Simulation summary

With DSH, we obtain for C$_{18}$H$_{10}$Cl$_2$O$_2$Se$_2$ (P2$_1$/c) a calculated direct band gap of 2.782 eV.

Calculations on the trichromium silicide–diamond(001) interface with r2SCAN yield an interfacial energy σ of 5.13 J/m².

Calculations on ZrPtIn$_2$ intermetallic (Cmcm) with r2SCAN yield a ρλ along the worst axis of 33.6 ×10⁻¹⁶ Ω m².

Calculations on hole carriers in Cu$_2$La$_2$O$_2$SeS (P4mm) with r2SCAN with spin–orbit coupling yield a Seebeck coefficient at 300 K and a carrier concentration of 1e+18 cm⁻³ of 566 uV/K, a Seebeck coefficient at 300 K and a carrier concentration of 1e+19 cm⁻³ of 371 uV/K, a Seebeck coefficient at 300 K and a carrier concentration of 1e+20 cm⁻³ of 198 uV/K and a Seebeck coefficient at 300 K and a carrier concentration of 1e+21 cm⁻³ of 65 uV/K.